Simulation summary

We ran r2SCAN with HSE06 band edges on O vacancy in CaBi2O4 (C2/c) (site 8f at 0.1 0.06 0.28) (remark: further charges may be stable) and found that its ZPL position for hole capture by a center of charge +1 is 2.36 eV, its dFC (hole capture, initial charge state +1) is 1.53 eV, its mean phonon energy Eph for capture of a hole by the +1 charge state is 31 meV, its lower limit of the Huang-Rhys parameter for hole capture at q = +1 is 49.3, its classical energy barrier for hole capture by multiphonon emission at charge +1 is 0.11 eV and its luminescence band maximum for radiative capture of a hole by the defect with charge +1 is 0.83 eV.
We ran HSE06 hybrid DFT on a vacancy on the La sublattice in rhombohedral LaAlO3 (R-3c, rhombohedral) and found that its E_ZPL (electron capture, initial charge -2) is 4.57 eV, its structural relaxation energy after a defect of charge -2 captures an electron is 1.24 eV, its mean energy of the phonons coupled to electron capture by a center of charge -2 is 64 meV, its S (Huang–Rhys, lower bound) for e⁻ capture at q = -2 is 19.3, its classical electron capture barrier ΔEb (initial charge -2) is 2.24 eV and its peak emission energy Eem for electron capture at charge -2 (if radiative) is 3.33 eV.